DFT results

At the HSE06 level, Rh4Co5 (I4/mmm) shows a magnetic moment per formula unit of 14.40 μB.

At the r²SCAN+U level, Mg2TiTa2O8 (C2/c) shows a total magnetic moment of 0.00 μB per formula unit.